DFT results

cubic Ni4PdPt [F-43m]
functional: PBEsol+DMFT
electronic heat capacity coefficient γ: 144.48 mJ/(mol K²)

tetragonal ordered Ge0.5Sn0.5NbC [I-4m2]
functional: PBEsol+DMFT
electronic heat capacity coefficient γ: 6.318 mJ/(mol K²)

tetragonal Al3Co2 [I4/mmm]
functional: PBEsol+DMFT
electronic heat capacity coefficient γ: 19.010 mJ/(mol K²)

monoclinic NiAuS2 [P2/c]
functional: PBEsol+DMFT
electronic heat capacity coefficient γ: 6.596 mJ/(mol K²)

orthorhombic Co5Ti3 [Cmmm]
functional: PBEsol+DMFT
electronic heat capacity coefficient γ: 20.480 mJ/(mol K²)

rhombohedral Ni3In2As [R-3m]
functional: PBEsol+DMFT
electronic heat capacity coefficient γ: 7.638 mJ/(mol K²)

Co2Al [I4/mcm]
functional: PBEsol+DMFT
electronic heat capacity coefficient γ: 47.64 mJ/(mol K²)

cubic TlIrFeHf [F-43m]
functional: PBEsol+DMFT
electronic heat capacity coefficient γ: 4.028 mJ/(mol K²)